BPO4 [Cc] | hybrid DFT (HSE06) | computed bandgap energy 9.1 eV
Sc6RhTe2 [P-62m] | DFT (r2SCAN) | transport spin polarization (negative if minority spins dominate) 17 % | min. plasma freq. over all directions 1.46 eV | free-carrier plasma frequency along the direction where it is highest 2.76 eV | electron mean free path–resistivity product λρ_0 26.6 10⁻¹⁶ Ω m² | resistivity–mean free path product along the most favorable axis 14.5 10⁻¹⁶ Ω m² | resistivity–mean free path product along the least favorable axis 45.9 10⁻¹⁶ Ω m²
LaCoO3 [Pnma] | DFT (r2SCAN) | D_calc 7.40 g/cm3 [experiment: LaCoO3 (R-3c): density = 7280 kg/m³ (298 K, theoretical density from lattice constants)]
Li2ZnSn [F-43m] | DFT (r2SCAN) | D_calc 4.87 g/cm3 | decomposition energy (negative if stable) -13 meV atom⁻¹ | atomisation energy per atom 2.33 eV per atom | D(EF) 0.02 per eV per atom
LiBeP [P-6m2] | hybrid DFT (HSE06) | formation energy per atom -0.6 eV per atom
Rb2TeSe2 [Imm2] | r2SCAN+rVV10 | formation energy per atom -1.0 eV per atom
Li3AsSe4 [I-42m] | hybrid DFT (HSE06) | computed bandgap energy 2.5 eV
cubic Li3Sb | PBE0@PBE | computed bandgap energy 1.8 eV [experiment: band gap = 1.25 eV (β)]